Co1 V7 (Im-3m)
functional: r2SCAN meta-GGA
E_form: -0.06 eV atom⁻¹

hexagonal CuAlO2(11-20)/trigonal SiO2(10-10) heterointerface
functional: r2SCAN+rVV10 with HSE06 band edges
VBO (CuAlO2 − SiO2): 2.78 eV
CBO (CuAlO2 − SiO2): -1.58 eV

Ta4 Ti1 W5 (P4/mmm)
functional: r2SCAN meta-GGA
unscreened free-electron (Drude) plasma energy: 7.16 eV
minimum principal-axis bare plasma energy ħω_p,min: 6.49 eV
lowest plasmon excitation energy: 23.85 eV
plasmonic quality factor −ε_1/ε_2 at 633 nm: 0.16
fraction of incident sunlight absorbed by an opaque specimen: 35 %
luminous transmittance T_lum for a 10 nm thin film: 29 %

C15H12N2OS (P-1)
functional: r2SCAN+rVV10
shear modulus μ: 4.8 GPa
Young's modulus: 12.8 GPa
lateral contraction ratio ν: 0.33
density: 1.49 g/cm^3
bulk modulus B: 11.7 GPa
universal anisotropy index A^U: 6.1

F4 In1 O2 Sb1 (P2_1/c), (100) surface
functional: r2SCAN+rVV10
remark: from the mean of two faces 1.5 eV apart
surface electron affinity E_ea calculated with a semilocal XC functional: 6.17 eV
surface IE (semilocal DFT): 8.18 eV

perovskite YGaO3 (Pnma), NM calculation
functional: r2SCAN meta-GGA
atomic volume: 11.0 Å3/atom

MgFe2(PO4)2(OH)2·8H2O (P-1)
functional: r2SCAN+U
K/μ: 1.77
speed of longitudinal sound waves: 6.32 km/s
shear-wave speed c_s: 3.59 km/s
mean sound velocity v_m: 3.99 km/s
θ_D: 581 K
minimum lattice thermal conductivity: 1.8 W/(m K)

CaRuSb2 (P4/nmm)
functional: r2SCAN meta-GGA
magnitude of e²qQ/h at the Ru site: 36.0 MHz
highest Ru NQR frequency: 10.8 MHz

TlCoScCl6 (C2)
functional: r2SCAN+U+rVV10
net magnetic moment μ: 0.00 Bohr magnetons per atom

O8 P2 Sn3 (P2_1/c)
functional: r2SCAN meta-GGA
electron effective mass m*: 1.10 mₑ

RbZnI3 (Cmc21)
functional: r2SCAN+rVV10
convex hull distance ΔE_hull: 20 meV atom⁻¹
crystal binding energy relative to isolated atoms: 2.47 eV atom⁻¹
density: 4.33 g/cm^3
formation enthalpy with spin-orbit coupling: -1.077 eV atom⁻¹

Al2 Ga1 In1 N5 Sc1 (Cm)
functional: DFT (PBEsol)
lowest zone-center optical phonon frequency (negative if imaginary): 100.4 cm-1
direction-averaged optical dielectric constant: 6.011
long-wavelength index of refraction (isotropic average): 2.452

Ag2 O4 Si1 Zn1 (I-4)
functional: r2SCAN meta-GGA
remark: signs depend on the cell's orientation
d14 (SHG): -16.7 pm/V
d31 (SHG): -0.29 pm/V

MgNiRh4Ga2 (P4/mmm)
functional: r2SCAN meta-GGA
shear modulus μ: 98.9 GPa
Young's modulus: 254 GPa
lateral contraction ratio ν: 0.28
density: 9.81 g/cm^3
bulk modulus B: 196 GPa
universal anisotropy index A^U: 0.20

Bi2 S2 Sb1 (C2/m)
functional: MACE-MPA-0 (machine-learned potential)
lowest zone-center optical phonon frequency (negative if imaginary): 31.80 cm-1

La1 N2 P1 (C2/c)
functional: r2SCAN meta-GGA
principal EFG component V_zz at the La site: -5.48 ×10²¹ V/m²
quadrupole asymmetry parameter for lanthanum: 0.61
magnitude of e²qQ/h at the La site: 27.3 MHz
highest La NQR frequency: 5.62 MHz
principal EFG component V_zz at the P site: 13.6 ×10²¹ V/m²
quadrupole asymmetry parameter for phosphorus: 0.62